Q: What does r²SCAN with spin–orbit coupling give for orthorhombic CaAu2GeSe4 [I222] (remark: The undoped crystal's own electrons and holes change the coefficient by 10 μV/K or more up to 10¹⁸ per cm³ at 900 K, and the second set's often at heavier doping and lower temperature too. Those values hang on the gap, and on giving electrons and holes the same relaxation time. r2SCAN usually makes a gap too narrow. HSE06 gives these bands a gap of 1.52 eV)?
A: The intrinsic thermopower at 600 K with a scattering rate proportional to the density of states is -162 μV K⁻¹ and the intrinsic thermopower at 900 K with a scattering rate proportional to the density of states is -61 μV K⁻¹.

Task: estimate the HSE06 with spin–orbit coupling result for AuRhS2 [R-3m].
Answer: intrinsic thermopower at 900 K with a scattering rate proportional to the density of states -644 μV K⁻¹